Simulation summary

crystal; space group; system; method; remark; result
TaRu6In5; Cmmm; -; r2SCAN meta-GGA; -; absorptive part ε_2 of the interband dielectric function averaged from 800 to 2500 nm 17
Au4Ge2Bi3; P-1; -; r2SCAN meta-GGA; -; "bare conduction-electron plasma energy E_p 5.52 eV; smallest principal Drude plasma energy ħω_p 4.99 eV; lowest plasmon energy 11.25 eV; plasmonic figure of merit −ε′/ε″ at 633 nm 0.58; solar-weighted absorptance of an optically thick sample 27 %; luminous transmittance of a 10 nm thick film 14 %"
non-crystalline Ge0.2Sb0.32Te0.48; -; -; r2SCAN+rVV10; a learned potential made the glass; "mass density (ρ) 5.772 g/cm3; modulus of elasticity 24.499 GPa; mean coordination number 2.852; mean bond length 2.819 angstrom; ΔE_f 0.050 eV per atom"
rock-salt HfN; -; -; DFT (PBEsol); -; DOS within ~0.4 eV of E_F 0.294 states/eV per atom
Ba2ErBiO6; C2/m; point defect Zr_Bi; r2SCAN, against HSE06's band edges; 4f levels left out; "depth of the donor charge transition level from the CBM 2.75 eV; acceptor energy level E_A measured from the top of the valence band 0.99 eV; energy separation between the deepest defect level and the nearest band edge 0.99 eV"
G-phase Ti6Ni7Al16; -; -; r2SCAN meta-GGA; -; resistivity ρ at 300 K 61.0 μΩ-cm
Ag2HgGeTe2S2; C2; -; r2SCAN+rVV10 shifted to the HSE06 gap; -; "calculated offset of the absorption onset above the band gap 0.03 eV; direct optical absorption onset E_onset at 10 μm⁻¹ 1.79 eV; direct optical absorption coefficient α at λ = 589 nm 13 per μm; ideal solar cell efficiency η (thickness L = 0.5 μm, direct absorption) 26.9 %"
La3GaSn6; Cmmm; -; r2SCAN meta-GGA; -; "shear modulus 28.4 GPa; modulus of elasticity 72.7 GPa; Poisson's ratio 0.28; calculated density 7.05 g/cm3; bulk modulus 54.1 GPa; elastic anisotropy index Aᵁ 0.78"
WO3; P-421m; (100) in-plane biaxial strain of -2.25%; PET-OMat-S (machine-learned potential); doubtful; "strain-induced change in total energy 16.77 meV per atom; mean in-plane normal stress in the tension-positive convention -8.685 GPa"
Ra2LaMoO6; Fm-3m; -1.5% (001) biaxial strain, out-of-plane dimension fixed; HSE06 hybrid DFT; -; calculated VBM–CBM gap 0.00 eV
K2CdBe2S4; C2/m; -; r2SCAN meta-GGA; -; formation energy from the elements -1.17 eV per atom
Bi2Si3O9; P63/m; interstitial O; DD-RSH-CAM; further charges may be stable; "acceptor level (0/1−) above E_v 2.50 eV; acceptor level (0/1−) below E_c 4.13 eV; double acceptor level (1−/2−) above E_v 3.75 eV; double acceptor level (1−/2−) below E_c 2.89 eV"
Mo4Co3; P6/mmm; vanadium atom occupying a molybdenum lattice site (14-fold site), 6.25% V-doped; GAM; -; DOS within ~0.4 eV of E_F 1.192 states/eV per atom
V4Rh; C2/m; -; RPA@r2SCAN; -; formation energy from the elements -0.22 eV per atom
WO2; P21/c; -; r2SCAN+U; -; bulk modulus 150 GPa
Zn3GaAlSe6; R3; Li on Zn's site; DD-RSH-CAM; further charges may be stable; "donor level (1+/0) above E_v 0.01 eV; donor level (1+/0) below E_c 3.12 eV; acceptor level (0/1−) above E_v 0.80 eV; acceptor level (0/1−) below E_c 2.33 eV"
Tl3AsO4; P63; at 300 K; r2SCAN meta-GGA; -; "median mean free path Λ of thermal energy carriers 12 nm; median v_g of heat-carrying phonons 1.1 km s⁻¹; median heat-carrier lifetime 12 ps"
orthorhombic perovskite CaCrO3; -; -; r2SCAN+U; -; "Ca RMS displacement per axis at 298 K 0.078 angstrom; Cr RMS displacement per axis at 298 K 0.057 angstrom; O RMS displacement per axis at 298 K 0.074 angstrom"
BaWO3(SeO3); P21/c; -; r2SCAN meta-GGA; -; "stiffness matrix element C44 46.0 GPa; stiffness matrix element C55 22.0 GPa; stiffness matrix element C66 28.5 GPa; stiffness matrix element C15 3.4 GPa; stiffness matrix element C25 -2.5 GPa; stiffness matrix element C35 0.4 GPa"
Mg3CoRh2Sn3; P-62m; -; r2SCAN meta-GGA; -; "logarithmic volume derivative of the magnetic moment 3.64; bulk modulus 100 GPa"
Zn2TiON2; Cmc21; -; r2SCAN meta-GGA; -; "piezoelectric stress coefficient e_33 maximized over crystal orientation 1.11 C m⁻²; maximum longitudinal piezoelectric strain coefficient 5.8 pC/N; largest piezoelectric shear constant d 10.7 pC/N; magnitude of d_h 2.7 pC/N; largest longitudinal piezoelectric voltage constant 54.1 mV m/N; max. coupling kt² 4.6 %"
Ba6HfO8; Fm-3m; conduction electrons; HSE06+SOC; -; "max. power factor/τ (Seebeck magnitude ≥ 100 μV/K, T = 300 K) 3.1 ×10¹⁰ W/(m K² s); max. power factor/τ (Seebeck magnitude ≥ 100 μV/K, T = 600 K) 26 ×10¹⁰ W/(m K² s)"
Hf2Sn2C3O; R-3m; 15 GPa; r2SCAN+SOC; -; calculated VBM–CBM gap 0.00 eV
Li6AgBr8; Fm-3m; -; r2SCAN meta-GGA; -; magnetization M 0.07 μ_B/atom
NiTi3Te6; R-3; -; r2SCAN meta-GGA; -; density of states at the Fermi level 0.44 per eV per atom
Ca3Al2Se6; R3; -; DFT (PBEsol); -; V/N 27.7 Å^3/atom
SrCo3Pd4O12; Im-3; -; r2SCAN+U; -; calculated density 6.85 g/cm3
Tl3NaS2; P-4m2; -; HLE16; -; calculated VBM–CBM gap 0.62 eV
BaGeS2; P21/c; -; r2SCAN+rVV10; -; "main component V_zz of the EFG tensor at Ba 8.77 ×10²¹ V/m²; EFG asymmetry parameter η at the Ba site 0.31; Ba NQCC (absolute value) 50.1 MHz; highest NQR transition frequency for Ba 25.4 MHz; main component V_zz of the EFG tensor at Ge -12.7 ×10²¹ V/m²; EFG asymmetry parameter η at the Ge site 0.42"
MnCoRhSb; F-43m; -; r2SCAN meta-GGA; -; "per-atom electron population of the occupied Sb(5s) states 1.5; occupied Sb 5s band center relative to the Fermi level -11.34 eV; per-atom electron population of the occupied Sb(5p) states 3.6; occupied Sb 5p band center relative to the Fermi level -5.24 eV"
MnSbS2Cl; Pnma; -; r2SCAN+rVV10 and PBEsol+U; -; "frequency of the strongest IR mode 124 cm^-1; maximum IR mode intensity 833 km/mol; sum of IR intensities 2406 km/mol; max. polar LO freq. 341 cm^-1"
Sc3Hf2Zn3; Immm; -; r2SCAN meta-GGA; -; "Fermi-level DOS including spin-orbit effects 0.63 per eV per atom; E_coh (SOC) 3.83 eV per atom"